First-principles data

RbNa2ScCl6 (C2, no. 5) by r²SCAN+rVV10 shifted to the HSE06 gap => n(0) 1.58, optical dielectric constant 2.51, refractive index at 589 nm 1.61, long-wavelength birefringence 0.004, birefringence at a wavelength of 589 nm 0.005, Abbe number (ν_d) 38
Mg3MnTe4 (Pmn21, no. 31) by r²SCAN+rVV10 => modulus of the Mn atomic spin moment with SO coupling 4.41 μB
Li3Cu2F7 (Cmc21, no. 36) by r2SCAN => energy above the hull (EAH) 32 meV per atom, atomization energy per atom 4.03 eV/atom, ρ 3.83 g/cm^3
YZr2Co2 (I4/mmm) by r2SCAN => largest local spin moment inside an integration sphere 0.56 μB